Formula & Symmetry & System & Functional & WF [eV] \\
\hline
CaRh3Ga2 & P6/mmm & (10-11) surface & r2SCAN & 4.36 \\
(1 1 1) cubic HfRh$_{3}$ surface & Pm$\bar{3}$m, cubic & HfRh$_{3}$-terminated, with HfRh$_{3}$ beneath & r2SCAN & 4.53 \\
(1 1 0) tetragonal HfAu$_{2}$ surface & I4/mmm, tetragonal & HfAu$_{2}$-terminated, with HfAu$_{2}$ beneath & r2SCAN & 4.50 \\
(0 0 1) tetragonal YSi$_{3}$ surface & I4/mmm, tetragonal & - & r2SCAN & 2.72 \\
(2 1 0) tetragonal W$_{4}$Si surface & I4/m, tetragonal & - & r2SCAN & 4.65 \\
half-Heusler TiIrSb & F-43m & (111) surface, ending in Ti over Ir & r2SCAN & 3.67 \\
GaTa4Se8 & F-43m & (111) surface, ending in Ta over 3 Se & r2SCAN & 3.30 \\
(0 0 1) tetragonal LaNiRuB$_{2}$ surface & I$\bar{4}$m2, tetragonal & B-terminated, with NiRu beneath & r2SCAN & 5.38 \\
(1 0 0) monoclinic Pd$_{8}$AgTe$_{2}$ surface & C2/m, monoclinic & 13.8 Å thick & LDA & 4.90 \\
(1 1 0) cubic YMgCu$_{4}$ surface & F$\bar{4}$3m, cubic & terminated by a half-occupied layer of Cu, with YMgCu$_{2}$ beneath & r2SCAN & 4.07 \\
marcasite-type RuSb2 & Pnnm & (001) surface, ending in half a plane of RuSb2 over RuSb2 & r2SCAN & 4.52 \\
(1 0 0) monoclinic Ni$_{3}$Sn$_{4}$ surface & C2/m, monoclinic & Sn-terminated, with Ni beneath & r2SCAN & 4.35 \\
(01$\bar{1}$2) rhombohedral Sr$_{3}$ZnRhO$_{6}$ surface & R$\bar{3}$c, rhombohedral & O-terminated, with SrZn beneath & r2SCAN & 4.42 \\
(10$\bar{1}$1) rhombohedral Sr$_{3}$Au$_{2}$ surface & R$\bar{3}$, rhombohedral & - & r2SCAN & 2.71 \\
(1 1 2) tetragonal HfFeGa$_{5}$ surface & P4/mmm, tetragonal & terminated by 2 Ga, with HfFeGa beneath & r2SCAN & 4.52 \\
MgZrZnIn & Pmmm & (100) surface, ending in ZnIn over MgZr & r2SCAN & 3.88 \\
UTcC2 & Pnma & (001) surface, ending in C over U & r2SCAN & 4.14 \\
(1 0 0) orthorhombic NaAuIn$_{2}$ surface & Cmcm, orthorhombic & NaAuIn$_{2}$-terminated, with NaAuIn$_{2}$ beneath & r2SCAN & 3.76 \\
(1 1 0) cubic ScAu$_{2}$Zn surface & Fm$\bar{3}$m, cubic & 6.9 Å thick & r2SCAN+D3(BJ)-ATM & 3.96 \\
(1 1 0) tetragonal YZrZn$_{2}$ surface & P4/mmm, tetragonal & 4.8 Å thick & PBEsol & 3.65 \\
(1 0 1) tetragonal FePd$_{7}$ surface & I4/mmm, tetragonal & Pd-terminated, with Pd, Pd, Pd, Pd, Pd and Fe beneath & r2SCAN & 4.81 \\
(0 0 1) tetragonal Fe$_{2}$MnGa surface & P4/mmm, tetragonal & terminated by 2 Fe, with MnGa beneath & r2SCAN & 4.58 \\
(1 0 1) tetragonal Sc$_{2}$HfRu$_{3}$ surface & P4/mmm, tetragonal & 12.1 Å thick & r2SCAN & 3.53 \\
(1 1 1) cubic Mn$_{2}$VGe surface & Fm$\bar{3}$m, cubic & terminated by a half-occupied layer of Mn, with V beneath & r2SCAN & 4.03 \\